Simulation summary

orthorhombic ZnHg2Te3 (Imm2, no. 44); r²SCAN with the gap of HSE06, with independent particles; film's extinction coefficient k at 248 nm 1.75; film's refractive index n at 248 nm 2.54
Cu4Co3AlO8 (P63/mmc); r²SCAN+U with the gap of HSE06, with independent particles; film's extinction coefficient k at 248 nm 1.64; film's refractive index n at 248 nm 2.85